{"compound": "demicheleite-(I) (bismuth sulfoiodide)", "method": "derived from perturbation theory for the dielectric response (r2SCAN)", "greatest of the three principal refractive indices": 3.30, "average Born effective charge of Bi [e]": 5.03}
{"compound": "zircon scandium vanadate", "method": "derived from perturbation theory for the dielectric response (r2SCAN)", "greatest of the three principal refractive indices": 2.28, "maximum principal value of the scandium Born effective charge tensor [e]": 4.67}